DFT results

compound & symmetry & case & functional & remark & result \\
\hline
K₃Dy₂HoSe₆ & C2/m, #12 & - & r2SCAN+rVV10 shifted to the HSE06 gap & 4f levels left out & photon energy at which the direct absorption coefficient reaches 1 μm⁻¹ 3.55 eV; theoretical absorption onset relative to the band gap 0.84 eV; photon energy at which the direct absorption coefficient reaches 10 μm⁻¹ 3.64 eV; absorption coefficient at 589 nm from direct transitions 0.00 per μm; ideal PCE at 0.5 μm absorber thickness (direct transitions only) 0.8 % \\
BaMo₂O₄(PO₄)₂ & P2₁/c, #14 & - & r²SCAN & - & enthalpy of formation -2.46 eV/atom \\
Cu2SiTe3 & Cc & at 300 K & r2SCAN+rVV10 & - & lattice thermal conductivity along the a axis within a single 100 nm grain 3.3 W/m-K; κ_L along b in a single 100 nm grain 3.0 W/m-K; intragrain lattice thermal conductivity along c for a grain size of 100 nm 3.0 W/m-K \\
ordered W₁.₅Mo₁.₅Pt & P4mm, #99 & Pd_Pt defect (next to 4 Mo and 8 W), 1 in every 8 substituted & rMS-RPBEl & - & density of electronic states g(E) within roughly 0.4 eV on either side of the Fermi level 0.792 states/eV per atom \\